DFT results

Q: What does r²SCAN give for LaAg2Ga2 (I4/mmm)?
A: The rigidity modulus is 33.7 GPa, the elastic modulus is 89.1 GPa, the Poisson's coefficient ν is 0.32, the ρ$_{calc}$ is 7.79 g cm⁻³, the bulk modulus B is 83.0 GPa and the universal anisotropy index (5G_V/G$_{R}$ + K$_{V}$/K$_{R}$ − 6) is 0.57.

Task: estimate the PBEsol result for Pd$_{2}$PtAg (#123).
Answer: calculated band gap 0.00 eV

Q: What does r²SCAN with HSE06 band edges give for amorphous Al$_{2}$O$_{3}$ with a crystalline Nb$_{3}$Ru metal gate (remark: a learned potential made the glass; doubtful)?
A: The p-type SBH is 4.349 eV.

Q: What does HSE06 give for CaAg$_{2}$Se$_{2}$O$_{6}$ (#12)?
A: The calculated band gap is 3.60 eV.

Q: What does PBEsol give for NaSnAs (P3m1) (remark: without LO-TO splitting)?
A: The highest-frequency Γ mode without LO–TO splitting is 218 cm⁻¹.

Task: estimate the HSE06 result for Au$_{3}$PdF$_{9}$ (#9).
Answer: calculated minimum vertical gap between the valence and conduction bands 0.62 eV, calculated band-gap energy (incl. SOC) 0.24 eV and calculated smallest same-k valence-to-conduction gap with SOC 0.56 eV

Task: estimate the r²SCAN and r²SCAN+rVV10 result for LiC5H3O2N4·2H2O (P1) (remark: signs depend on the cell's orientation).
Answer: r$_{11}$ -1.43 pm/V, r$_{43}$ -1.12 pm/V, r$_{22}$ 1.11 pm/V, r$_{62}$ -0.65 pm/V, r$_{41}$ 0.65 pm/V and r$_{32}$ -0.62 pm/V

Q: What does r²SCAN give for Sr4CuGa3 (Pmm2)?
A: The ε$_{2}$^inter(0.5 eV) is 52, the ε$_{2}$^inter(0.75 eV) is 31, the ε$_{2}$^inter(1 eV) is 17, the ε$_{2}$^inter(1.25 eV) is 16, the ε$_{2}$^inter(1.5 eV) is 18 and the ε$_{2}$^inter(2 eV) is 9.5.